First-principles data

r²SCAN gives BeO (space group F-43m) a cell volume V of 54.70 Å³ and a number of atoms in the cell of 8.

PET-OMAD-S (machine-learned potential) gives InGaSb2 (space group C2) a cell volume V of 252.1 Å³ and a number of formula units Z of 2.

PET-OMat-S (machine-learned potential) gives Zr2NbC (space group P63/mmc) a cell volume V (Z = 2) of 139.1 Å³.

HSE predicts that TaMoCN (space group P-3m1, #164) has a cell volume V of 84.30 Å³ and a number of formula units Z of 2.

r²SCAN predicts that PbMg2F6 (space group P-31m, #162) has a cell volume V (9 atoms) of 125.3 Å³.

HSE predicts that Cr5MoSi2 (space group P-4m2, #115) has a cell volume V of 93.02 Å³ and a number of formula units Z of 1.

GGA-PBEsol gives BiFeO3 (space group R3m, #160) a cell volume V (hexagonal axes, 15 atoms) of 174.7 Å³.

r2SCAN+rVV10 predicts that Cr2Se2S (space group P21/m, #11) has a cell volume V (Z = 2) of 191.1 Å³ and a volume per atom of 19.11 Å³.

r2SCAN+rVV10 gives CdBe2S3 (space group Cmc21, #36) a cell volume V of 412.6 Å³ and a number of formula units Z of 4.

PET-MAD-S 1.6 (machine-learned potential) gives CoNi4Al5 (space group P4/mmm) a cell volume V (Z = 1) of 116.4 Å³ and a volume per atom of 11.64 Å³.

GGA-PBE gives C40 TaGe2 a cell volume V of 147.6 Å³, a number of atoms in the cell of 9 and a volume per atom of 16.40 Å³.

SevenNet-l3i5+D3(BJ) (machine-learned potential) gives YFBr2 (space group Immm) a cell volume V (8 atoms) of 224.4 Å³.

SevenNet-l3i5 (machine-learned potential) gives half-Heusler MgPtSb (space group F-43m) a cell volume V (12 atoms) of 257.0 Å³.

GGA-PBEsol gives Sb2Ga2P3As (space group Pm, #6) a cell volume V of 206.1 Å³ and a number of formula units Z of 1.

SevenNet-l3i5 (machine-learned potential) predicts that ZrHfO4 (space group R-3m, #166) has a cell volume V (hexagonal axes) of 200.5 Å³, a number of formula units Z of 3 and a volume per atom of 11.14 Å³.

r²SCAN predicts that Sc2InGa2N5 (space group Immm, #71) has a cell volume V of 220.1 Å³ and a number of formula units Z of 2.

GGA-PBEsol gives GaAlBAs3 (space group Cm, #8) a cell volume V (Z = 2) of 232.3 Å³.

r²SCAN gives Cd3S2Se (space group C2/m, #12) a cell volume V of 510.1 Å³, a number of formula units Z of 4 and a volume per atom of 21.25 Å³.

GGA-PBEsol predicts that Ca3Y2ScPt6 (space group C2) has a cell volume V (Z = 2) of 506.7 Å³ and a volume per atom of 21.11 Å³.

PET-OMat-S (machine-learned potential) gives Ti2CoAl3 (space group P4/mmm, #123) a cell volume V of 88.11 Å³ and a number of atoms in the cell of 6.

MACE-MPA-0 (a learned potential that was trained on PBE), at its own relaxed structure and not DFT's predicts that TmAu2 (space group I4/mmm) has a cell volume V (6 atoms) of 124.2 Å³ and a volume per atom of 20.70 Å³.

r²SCAN gives Ta3Nb2Ir (space group Cmmm, #65) a cell volume V (Z = 4) of 412.6 Å³.

r²SCAN gives BaAu2O4 (space group I41/a, #88) a cell volume V of 430.6 Å³ and a number of atoms in the cell of 28.

GGA-PBEsol gives MgYRh2Sn2 (space group P-3m1, #164) a cell volume V (6 atoms) of 117.2 Å³ and a volume per atom of 19.53 Å³.